DFT results

Crystal  Space group  Theory  Self-trapping energy of the hole polaron [eV]  Self-trapped hole (STH) level above E_v [eV]
In4SeS5  No. 156  r²SCAN+rVV10  0.18  0.67